Calculated properties

Task: estimate the DFT (r2SCAN) result for Cu₂Pt₂Ni₃ (space group C2/m, monoclinic).
Answer: unit cell volume 172.5 Å³ and number of atoms in the cell 14

Q: What does DFT (r2SCAN) give for Cu₁₀MgSr (space group Pmmm, orthorhombic)?
A: The cell volume V is 175.0 Å³ and the number of formula units Z is 1.

Task: estimate the r2SCAN+D3(BJ)-ATM result for GeSeTe (space group Immm, orthorhombic).
Answer: cell volume (Z = 4) 363.5 Å³ and volume per atom 30.29 Å³

Task: estimate the DFT (r2SCAN) result for W₃N (space group P6₃22, hexagonal).
Answer: cell volume (8 atoms) 105.7 Å³

Task: estimate the SevenNet-l3i5 (machine-learned potential) result for SnGeO₄ (space group Cmmm, orthorhombic).
Answer: unit cell volume 133.8 Å³ and number of formula units Z 2

Task: estimate the PET-OMat-S (machine-learned potential) result for AlGa₂N₃ (space group C2/m, monoclinic).
Answer: conventional cell volume (24 atoms) 223.8 Å³

Task: estimate the DFT (r2SCAN) result for InTl₂Au₃O₆ (space group C2/m, monoclinic).
Answer: unit cell volume (24 atoms) 378.7 Å³ and volume per atom 15.78 Å³

Q: What does MS0 give for titanium diselenide (space group P2₁/c, monoclinic)?
A: The volume of the unit cell (12 atoms) is 253.4 Å³.